First-principles data

Compound; Symmetry; System; Theory; Remark; Result
lithium titanium oxide (Li₁₁Ti₆O₁₈); P2₁/m; -; r2SCAN+U; -; "density 3.39 g/cm³; energy above competing phases 48 meV/atom; states at Fermi level 0.30 per eV per atom"
lanthanum zinc nitride (La₃ZnN); Pm3̄m; -; r2SCAN+rVV10; -; "permittivity at 633 nm (ε1) -7.8; permittivity at 633 nm (ε2) 18"
tetragonal Sr₂MgMoO₆; -; Pr_Sr, in the growth that favours it most; r2SCAN with HSE06 band edges; "further charges may be stable; Its formation energy is below zero at every Fermi level, so either the crystal takes up this defect in bulk, or a competing phase that would limit it isn't listed"; "formation energy with Fermi level at valence band top (charge +1) -3.13 eV; formation energy with Fermi level at valence band top (charge 0) -0.19 eV"
C₈H₄N₄S₂; P2₁/c; -; r2SCAN+rVV10; -; formation energy 0.2 eV/atom